Sr8Ca in I4/mmm, (110) surface, 17.6 Å film by hybrid DFT (HSE06) => computed band gap Eg 0.0 eV
Mg₂SiO₄ in Fd3̄m, silicon interstitial (Siᵢ) by r2SCAN with HSE06 band edges (remark: further charges may be stable) => ZPL (h⁺ capture at q = +1) 4.25 eV, reorganization energy for hole capture by the q = +1 defect 1.25 eV, ⟨ħω⟩ (h⁺ capture, initial q = +1) 87 meV, emission maximum assuming radiative hole capture by a center of charge +1 3.00 eV, 300 K emission peak width (FWHM) for capture of a VBM hole by the +1 charge state 0.80 eV
Ti₂AgAu in P4mm by DFT (r2SCAN) => compression modulus 142 GPa
Na4Ra3Sb4 in Immm by r2SCAN+rVV10 => energy above the convex hull 0.0 meV per atom, cohesive energy of the solid 2.79 eV atom⁻¹, mass density 5.55 g/cm³, SOC-corrected formation energy -0.911 eV atom⁻¹
Ag₂Au₈In₃ in C2/m by DFT (r2SCAN) => ρλ product along the least favorable axis 13.4 ×10⁻¹⁶ Ω m²
Ca₃LaP₂N in Immm by r2SCAN with spin–orbit coupling (remark: The undoped crystal's own electrons and holes change the coefficient by 10 μV/K or more up to 10¹⁸ per cm³ at 900 K, and the second set's often at heavier doping and lower temperature too. Those values hang on the gap, and on giving electrons and holes the same relaxation time. r2SCAN usually makes a gap too narrow. HSE06 gives these bands a gap of 1.41 eV) => σa/τ (undoped, 600 K) 0.0015 ×10¹⁸ per Ω m s, σa/τ (undoped, 900 K) 0.045 ×10¹⁸ per Ω m s, undoped conductivity σ along lattice vector b divided by scattering time τ at 600 K 0.0017 ×10¹⁸ per Ω m s, undoped conductivity σ along lattice vector b divided by scattering time τ at 900 K 0.058 ×10¹⁸ per Ω m s, intrinsic electrical conductivity in the c direction divided by the relaxation time at 600 K 0.00035 ×10¹⁸ per Ω m s, intrinsic electrical conductivity in the c direction divided by the relaxation time at 900 K 0.011 ×10¹⁸ per Ω m s
BaGeS₂ in Pm by DFT (PBEsol) => lowest zone-center optical phonon frequency (negative if imaginary) 85.76 cm-1
YTa₇O₁₉ in P6̄c2 by DFT (r2SCAN) => static k value 39